* 4H-SiC (P6$_3$mc), Ni interstitial defect: r2SCAN with HSE06 band edges (remark: further charges may be stable) ε(2+/+) − E$_v$ 0.30 eV, E$_c$ − ε(2+/+) 2.84 eV, ε(+/0) − E$_v$ 0.70 eV, E$_c$ − ε(+/0) 2.44 eV